Computed values

RbKPtP2 [Cmcm] by HSE06 => computed electronic band gap 1.39 eV
HfVCo₂ [Fm-3m, No. 225] by r2SCAN => mass per unit volume 10.29 g/cc, energy relative to competing phases 62 meV/atom, atomization energy per atom 5.34 eV per atom, density of states at the Fermi energy 0.46 per eV per atom
PbZrO3 [R3c] by r2SCAN => computed direct band gap 3.53 eV
ScGa₃N₄ [Pm-3m, No. 221] by r2SCAN => net magnetization 0.00 μ_B/atom